DFT results

| Crystal | Space group | Theory | Result |
|---|---|---|---|
| ZnHgSSe | R3m, No. 160 | Stillinger-Weber (force field) | unit-cell volume (hexagonal axes) 288.1 Å³; number of formula units Z 3 |
| CuCoO₃ | R3̄, No. 148 | PBEsol | cell volume (hexagonal axes, Z = 6) 267.8 Å³ |
| half-Heusler RuNbSb | F4̄3m, No. 216 | PET-OMAD-S (machine-learned potential) | unit-cell volume 229.5 Å³; number of formula units Z 4 |
| cubic barium fluoride | Fm3̄m, No. 225 | PET-MAD-S 1.6 (machine-learned potential) | unit cell volume 237.3 Å³; number of atoms in the cell 12; volume per atom 19.77 Å³ |